First-principles data

r²SCAN+U+rVV10 run on monoclinic CrI6In (space group #5) finished: electrons per atom (filled shells, In 5s) = 1.1, band centre from the valence band top (filled shells, In 5s) = -5.81 eV, electrons per atom (filled shells, In 5p) = 1.7, electrons per atom (filled shells, Cr 3d) = 4.7, band centre from the valence band top (filled shells, Cr 3d) = -2.36 eV, electrons per atom (filled shells, I 5p) = 5.2
r²SCAN run on tetragonal Ag2MgO4 (space group #88) finished: electrons per atom (filled shells, Ag 4d) = 9.1, band centre from the valence band top (filled shells, Ag 4d) = -4.08 eV, electrons per atom (filled shells, O 2p) = 5.0, band centre from the valence band top (filled shells, O 2p) = -2.16 eV
r²SCAN run on monoclinic EuFMoO4 (space group #14) finished: electrons per atom (filled shells, O 2p) = 4.7, band centre from the valence band top (filled shells, O 2p) = -2.04 eV, electrons per atom (filled shells, F 2p) = 5.5, band centre from the valence band top (filled shells, F 2p) = -2.56 eV
r²SCAN+rVV10 run on triclinic C18H8BrCl2F3N4 (space group #2) finished: electrons per atom (filled shells, C 2p) = 2.6, band centre from the valence band top (filled shells, C 2p) = -5.21 eV, electrons per atom (filled shells, H 1s) = 0.7, band centre from the valence band top (filled shells, H 1s) = -6.11 eV, electrons per atom (filled shells, N 2p) = 3.3, band centre from the valence band top (filled shells, N 2p) = -4.13 eV
r²SCAN run on cubic CaNb3O12Sr4 (space group #229) finished: electrons per atom (filled shells, Nb 4d) = 2.7, band centre from the Fermi level (filled shells, Nb 4d) = -6.72 eV, electrons per atom (filled shells, O 2p) = 5.1, band centre from the Fermi level (filled shells, O 2p) = -5.42 eV
r²SCAN run on Nb6ZnIn (space group Cmmm) finished: electrons per atom (filled shells, Nb 4d) = 4.3, band centre from the Fermi level (filled shells, Nb 4d) = -1.80 eV, electrons per atom (filled shells, Zn 3d) = 9.9, band centre from the Fermi level (filled shells, Zn 3d) = -7.04 eV, electrons per atom (filled shells, In 5s) = 1.0, band centre from the Fermi level (filled shells, In 5s) = -6.64 eV
r²SCAN run on ZrCo4Ge6 (space group I-42m) finished: electrons per atom (filled shells, Ge 4p) = 2.8, band centre from the Fermi level (filled shells, Ge 4p) = -4.26 eV
r²SCAN run on rhombohedral AsGa3O7 (space group #160) finished: electrons per atom (filled shells, Ga 4s) = 0.5, band centre from the valence band top (filled shells, Ga 4s) = -5.50 eV, electrons per atom (filled shells, Ga 4p) = 0.7, band centre from the valence band top (filled shells, Ga 4p) = -3.33 eV, electrons per atom (filled shells, As 4s) = 0.5, band centre from the valence band top (filled shells, As 4s) = -8.77 eV
r²SCAN run on AcP3N6 (space group Ibam) finished: electrons per atom (filled shells, N 2p) = 4.2, band centre from the valence band top (filled shells, N 2p) = -3.44 eV
r²SCAN+U run on FeMoO4Cl (space group P4/nmm) finished: electrons per atom (filled shells, Fe 3d) = 5.6, band centre from the valence band top (filled shells, Fe 3d) = -5.42 eV, electrons per atom (filled shells, Mo 4d) = 3.3, band centre from the valence band top (filled shells, Mo 4d) = -3.82 eV, electrons per atom (filled shells, O 2p) = 4.8, band centre from the valence band top (filled shells, O 2p) = -2.28 eV
r²SCAN run on monoclinic Ca3Ga4Ge6 (space group #12) finished: electrons per atom (filled shells, Ga 4s) = 1.1, band centre from the Fermi level (filled shells, Ga 4s) = -7.24 eV, electrons per atom (filled shells, Ga 4p) = 2.2, band centre from the Fermi level (filled shells, Ga 4p) = -4.07 eV, electrons per atom (filled shells, Ge 4s) = 1.3, band centre from the Fermi level (filled shells, Ge 4s) = -9.01 eV
r²SCAN+rVV10 run on trigonal Cu2LaSb2Sr (space group #164) finished: electrons per atom (filled shells, Sb 5s) = 1.6, band centre from the Fermi level (filled shells, Sb 5s) = -10.01 eV, electrons per atom (filled shells, Sb 5p) = 4.2, band centre from the Fermi level (filled shells, Sb 5p) = -3.05 eV